Computed values

1. C11b Cr<sub>2</sub>Al (space group I4/mmm, #139), [100] axis strained uniaxially by -1%: DFT-PBEsol lowest Γ-point phonon frequency excluding acoustic modes (imaginary reported as negative) 218.3 cm⁻¹
2. Mg<sub>6</sub>ZnSn (space group Amm2, #38): DFT-r2SCAN optical reflectivity R at 450 nm 85 %, optical reflectivity R at 550 nm 85 %, optical reflectivity R at 633 nm 85 %, optical reflectivity R at 650 nm 85 %
3. Cd2ScBiO6 (space group R3): MACE-MPA-0 (machine-learned potential) lowest Γ-point phonon frequency excluding acoustic modes (imaginary reported as negative) 84.73 cm⁻¹
4. AgTaS<sub>3</sub> (space group Cmcm, #63): DFT-r2SCAN ΔE<sub>f</sub> -0.80 eV per atom
5. Sr<sub>4</sub>N<sub>2</sub>HI (space group R-3m, #166), using the Ba<sub>4</sub>N<sub>2</sub>HI cell parameters: PBE0+SOC lowest Γ-point phonon frequency excluding acoustic modes (imaginary reported as negative) 22.18 cm⁻¹
6. GdPuMn<sub>2</sub>As<sub>2</sub>O<sub>2</sub> (space group P4mm, #99): DFT-r2SCAN μ<sub>0M</sub> 0.16 T, spin polarization P at the Fermi energy -100 %
7. TiFe<sub>7</sub> (space group Im-3m, #229): DFT-r2SCAN theoretical VBM–CBM gap 0.00 eV
8. CaGaO(BO<sub>3</sub>) (space group Ccc2, #37): Boltzmann equation in the hybrid HSE06 ratio of coherences' conductivity κ<sub>C</sub> to total lattice thermal conductivity at 300 K (Boltzmann equation, HSE06) 12.98 %, ratio of maximum to minimum directional lattice thermal conductivity at 300 K from the Boltzmann transport equation with HSE06 1.32, κ<sub>L</sub> along the lowest-κ<sub>L</sub> direction (HSE06, 300 K) 3.09 W/m·K, mean frequency-normalised phonon linewidth at 300 K from HSE06 Boltzmann transport 2.44 %, orientationally averaged κ<sub>ph</sub> at T = 300 K from the BTE with HSE06 force constants 3.52 W/m·K
9. γ-Ni: r²SCAN+D4 net magnetization 0.74 μ_B/atom; vs measured: saturation moment per atom 0.606 μB (extrapolated to 0 K)
10. Na5Eu4Si4O16F (space group I-4): DFT-r2SCAN d<sub>NN</sub>(Si–O) 1.62 Å, d<sub>NN</sub>(Eu–O) 2.32 Å, d<sub>NN</sub>(Na–O) 2.37 Å, d<sub>NN</sub>(Eu–F) 2.56 Å
11. Ba<sub>2</sub>Ir<sub>2</sub>Zn (space group Immm, #71): DFT-r2SCAN net magnetization 0.00 μ_B/atom
12. Rb<sub>2</sub>VMnF<sub>6</sub> (space group Fm-3m, #225): DFT-r2SCAN theoretical VBM–CBM gap 2.18 eV
13. ZrV<sub>2</sub>N (space group P4/nmm, #129): DFT-r2SCAN B<sub>0</sub> 217 GPa
14. SrCo(CO3)2 (space group P-1): r²SCAN+U conduction-band effective mass at 2° from the a axis 18 mₑ
15. ZrMo2Se8 (space group P-3m1): OFR2 m<sub>h</sub>* (harmonic average over directions) 0.525 mₑ
16. IrCu2Zn (space group I4/mmm): DFT (LDA) DOS near E<sub>F</sub> (about ±0.2 eV) 0.602 states/eV per atom, mean Fermi velocity ⟨v<sub>F</sub>⟩ 3.997 10⁵ m/s
17. Sr<sub>3</sub>Ag<sub>2</sub>O<sub>5</sub> (space group I-4m2, #119), temperature: 300: Boltzmann equation in r²SCAN mean relative phonon linewidth at 300 K (BTE, r2SCAN) 3.98 %, off-diagonal share of the lattice thermal conductivity at 300 K from r2SCAN Boltzmann transport 12.23 %
18. BaSrCuSi (space group R3m, #160): r²SCAN+rVV10 5p orbital population per Ba atom (occupied states) 6.0, E<sub>F</sub>-referenced center of mass of the occupied Ba 5p partial DOS -14.07 eV, 3d orbital population per Cu atom (occupied states) 9.8, E<sub>F</sub>-referenced center of mass of the occupied Cu 3d partial DOS -3.16 eV, 3p orbital population per Si atom (occupied states) 4.0, E<sub>F</sub>-referenced center of mass of the occupied Si 3p partial DOS -1.95 eV
19. CaZrO<sub>3</sub> (space group P4mm, #99): DFT-HSE06 theoretical minimum direct band gap 5.57 eV, theoretical SOC-corrected band gap 5.06 eV
20. Ni<sub>5</sub>InAs (space group P4/mmm, #123): DFT-r2SCAN elastic shear modulus 70.5 GPa, Young's modulus of elasticity 186 GPa, Poisson's ratio 0.32, ρ 8.96 g cm⁻³, bulk modulus (K) 175 GPa, universal anisotropy 0.25
21. rutile MgF2 (space group P42/mnm): r²SCAN+U, scaled to measurement r2SCAN+U-derived photon energy of Mn(II) emission 2.05 eV
22. Na<sub>2</sub>MnF<sub>4</sub> (space group Pbam, #55): r²SCAN+U ΔE to next VB (same spin) 0.36 eV
23. CuWO3F2 (space group P21/m), at 600 K: DFT-r2SCAN size of cubic forces relative to harmonic forces in per cent for classical thermal motion 21, four-phonon scattering as a percentage of all scattering of heat-carrying phonons 25, coherences' conductivity κ<sub>C</sub> as a percentage of total lattice thermal conductivity 30
24. HfCoNiPt (space group Pmmm, #47): DFT-r2SCAN Hf-site μ<sub>spin</sub> magnitude (incl. SOC) 0.15 Bohr magnetons, Co-site μ<sub>spin</sub> magnitude (incl. SOC) 1.07 Bohr magnetons, Ni-site μ<sub>spin</sub> magnitude (incl. SOC) 0.22 Bohr magnetons, total spin magnetic moment with spin-orbit coupling 0.88 μB per formula unit
25. Sr<sub>2</sub>Cu<sub>2</sub>ZrS<sub>5</sub> (space group C2/m, #12), CB electrons: HSE06 + SOC thermopower S with 1e+18 carriers/cm³ at 300 K -459 uV/K, thermopower S with 1e+19 carriers/cm³ at 300 K -266 uV/K, thermopower S with 1e+20 carriers/cm³ at 300 K -110 uV/K, thermopower S with 1e+21 carriers/cm³ at 300 K -31 uV/K
26. YbMoO<sub>4</sub>Cl (space group P-1, #2): r²SCAN and HSE06 maximum polar LO phonon wavenumber 1004 cm⁻¹
27. ordered BeSn<sub>0.5</sub>Ge<sub>0.5</sub>P<sub>2</sub> (space group Pmn2<sub>1</sub>, #31): DFT-r2SCAN volume 18.7 A^3/atom
28. Al3O3N (space group R-3m), at 600 K: DFT-r2SCAN size of cubic forces relative to harmonic forces in per cent for classical thermal motion 17, four-phonon scattering as a percentage of all scattering of heat-carrying phonons 7, coherences' conductivity κ<sub>C</sub> as a percentage of total lattice thermal conductivity 7
29. NaHF<sub>2</sub> (space group Pnnm, #58), at T = 300 K: DFT-r2SCAN grain-interior phonon thermal conductivity parallel to b at 100 nm grain size 3.6 W/m·K, lattice thermal conductivity along the c axis within a single 100 nm grain 4.9 W/m·K
30. a-(HfO<sub>2</sub>)<sub>0.495</sub>(ZrO<sub>2</sub>)<sub>0.407</sub>(Sc<sub>2</sub>O<sub>3</sub>)<sub>0.099</sub>: r²SCAN+rVV10 (remark: a learned potential made the glass) high-frequency dielectric constant ε<sub>∞</sub> 4.61, static dielectric constant (electronic + ionic) 22.7
31. hexagonal perovskite barium nickelate, ε_biax = +0.75% in the (10-10) plane: optB86b-vdW strain energy per atom 0.740 meV per atom, mean in-plane stress σ<sub>∥</sub> (positive = tensile) 1.587 GPa
32. C<sub>9</sub>H<sub>9</sub>CrNO<sub>7</sub> (space group Cc, #9): r²SCAN+rVV10 convex hull distance ΔE<sub>hull</sub> 318 meV per atom, E<sub>coh</sub> 4.95 eV per atom, ρ 1.70 g cm⁻³